Within r2SCAN+rVV10, Cs2YbCl4 in I4/mmm is found to have a F_vib including zero-point energy at 50 K of 17 meV atom⁻¹, a F_vib including zero-point energy at 100 K of 8 meV atom⁻¹, a F_vib including zero-point energy at 200 K of -25 meV atom⁻¹, a F_vib including zero-point energy at 298 K of -69 meV atom⁻¹, a F_vib including zero-point energy at 600 K of -249 meV atom⁻¹ and a F_vib including zero-point energy at 1000 K of -547 meV atom⁻¹.